DFT results

Ag2GaBO4 (P-1) / r²SCAN / cell volume: 789.8 Å³ / number of atoms in the cell: 64